Simulation summary

At the r²SCAN level, BaPdF4 [#140] shows a rms displacement along one axis at 298 K (Ba) of 0.111 Å, a rms displacement along one axis at 298 K (Pd) of 0.103 Å and a rms displacement along one axis at 298 K (F) of 0.145 Å.

At the r²SCAN+rVV10 shifted to the HSE06 gap level, Cs3Ho2Br9 [#167] shows a refractive index at long wavelengths of 1.81, an electronic permittivity of 3.27, a refractive index at 589 nm of 1.84, a birefringence at long wavelengths of 0.019, a birefringence at 589 nm of 0.022 and a Abbe number of 32.

At the r²SCAN+U level, K2NpSnO6 [Fm-3m] shows a net magnetic moment of 0.0 μB/atom.

According to r²SCAN, a (110)-oriented surface of CaTiF6 [#225] (2 F termination above CaTiF2) has a calculated gap at face of 4.09 eV.